Computed values

DFT (r2SCAN) predicts that K₂NaP (F4̄3m) has a cell volume (Z = 4) of 429.3 Å³.
r²SCAN+rVV10 gives Sr₄Rh (Cmce) a cell volume of 877.2 Å³, a number of formula units Z of 4 and a volume per atom of 43.86 Å³.
DFT (r2SCAN) predicts that Ta₃Co₂Ni₄ (I4/mmm) has a cell volume (18 atoms) of 233.5 Å³.
DFT (r2SCAN) gives PbCd₃Se₂Te₂ (Amm2) a cell volume of 522.7 Å³ and a number of atoms in the cell of 16.
DFT-LDA predicts that Zr2TiS4Se2 (P3m1) has a cell volume (Z = 1) of 184.0 Å³ and a volume per atom of 20.45 Å³.
SevenNet-0 (machine-learned potential) predicts that Ba₂BO₃Br (P321) has a cell volume (7 atoms) of 177.7 Å³ and a volume per atom of 25.39 Å³.
DFT (PBE) predicts that CaNd₃ON₃ (P4/mmm) has a cell volume (Z = 1) of 133.3 Å³ and a volume per atom of 16.66 Å³.
r²SCAN+SOC predicts that trisodium vanadate (I4̄2m) has a cell volume of 235.5 Å³ and a number of formula units Z of 2.
r²SCAN+rVV10 gives La₅RhSb₂ (Pnma) a cell volume of 988.2 Å³, a number of atoms in the cell of 32 and a volume per atom of 30.88 Å³.
MACE-MPA-0 (machine-learned potential) gives WNbMo₂ (Fm3̄m) a cell volume of 262.4 Å³ and a number of atoms in the cell of 16.
SevenNet-l3i5 (machine-learned potential) gives AuCoS₂ (P6₃/mmc) a cell volume of 138.6 Å³, a number of formula units Z of 2 and a volume per atom of 17.33 Å³.
DFT (PBEsol) predicts that MnCo₄MgAl₂ (Pmmm) has a cell volume (8 atoms) of 92.51 Å³ and a volume per atom of 11.56 Å³.